When Mo4W3V (No. 47) is calculated with r2SCAN meta-GGA, the energy above hull is 6 meV/atom, the cohesive energy is 6.45 eV/atom, the states at Fermi level is 0.47 per eV per atom, the unenhanced Sommerfeld coefficient is 8.80 mJ/(mol K²), the density is 13.25 g/cm³ and the formation energy with spin-orbit coupling is -0.052 eV/atom.
When CrSiF6·4H2O (P21/c) is calculated with r²SCAN+U+rVV10, the vibrational entropy (50 K) is 28 J/(mol K), the vibrational entropy (100 K) is 84 J/(mol K), the vibrational entropy (200 K) is 200 J/(mol K), the vibrational entropy (298 K) is 300 J/(mol K), the vibrational entropy (600 K) is 534 J/(mol K) and the vibrational entropy (1000 K) is 736 J/(mol K).